DFT results

| Formula | Symmetry | System | Method | Cubic forces at classical thermal displacements percent of harmonic | Four phonon percent of heat carrying phonons scattering | Tunnelling percent of conductivity |
|---|---|---|---|---|---|---|
| Ca3NiMnO6 | R-3c | at 600 kelvin | r2SCAN+U | 20 | 11 | 30 |